DFT results

AlScAg<sub>2</sub>O<sub>4</sub> (No. 164) was studied in r²SCAN, where its Ag RMS displacement per axis at 298 K equals 0.093 angstrom, its Sc RMS displacement per axis at 298 K equals 0.073 angstrom, its Al RMS displacement per axis at 298 K equals 0.070 angstrom and its O RMS displacement per axis at 298 K equals 0.075 angstrom.

Within r2SCAN+U, BiMnO<sub>5</sub>P (No. 14) is found to have a Bi RMS displacement per axis at 298 K of 0.082 angstrom, a Mn RMS displacement per axis at 298 K of 0.087 angstrom, a P RMS displacement per axis at 298 K of 0.075 angstrom and an O RMS displacement per axis at 298 K of 0.102 angstrom.

palladium selenate (No. 15) was studied in r²SCAN, where its Pd RMS displacement per axis at 298 K equals 0.108 angstrom, its Se RMS displacement per axis at 298 K equals 0.105 angstrom and its O RMS displacement per axis at 298 K equals 0.137 angstrom.

Within r2SCAN+U, FeBiSr<sub>2</sub>O<sub>6</sub> (No. 14) is found to have a Sr RMS displacement per axis at 298 K of 0.086 angstrom, a Bi RMS displacement per axis at 298 K of 0.056 angstrom, a Fe RMS displacement per axis at 298 K of 0.065 angstrom and an O RMS displacement per axis at 298 K of 0.092 angstrom.

iron disilicide (No. 123) was studied in r²SCAN, where its Fe RMS displacement per axis at 298 K equals 0.058 angstrom and its Si RMS displacement per axis at 298 K equals 0.062 angstrom.

BiYCaSrO<sub>6</sub> (No. 2) was studied in r²SCAN, where its Sr RMS displacement per axis at 298 K equals 0.082 angstrom, its Ca RMS displacement per axis at 298 K equals 0.103 angstrom, its Y RMS displacement per axis at 298 K equals 0.066 angstrom, its Bi RMS displacement per axis at 298 K equals 0.057 angstrom and its O RMS displacement per axis at 298 K equals 0.096 angstrom.

Within r²SCAN, Al<sub>10</sub>PtBa<sub>3</sub>O<sub>20</sub> (No. 12) is found to have a Ba RMS displacement per axis at 298 K of 0.091 angstrom, a Pt RMS displacement per axis at 298 K of 0.052 angstrom, an Al RMS displacement per axis at 298 K of 0.064 angstrom and an O RMS displacement per axis at 298 K of 0.082 angstrom.

Ba2AuSe (Pmmn) was studied in r2SCAN+rVV10, where its Ba RMS displacement per axis at 298 K equals 0.120 angstrom, its Au RMS displacement per axis at 298 K equals 0.136 angstrom and its Se RMS displacement per axis at 298 K equals 0.119 angstrom.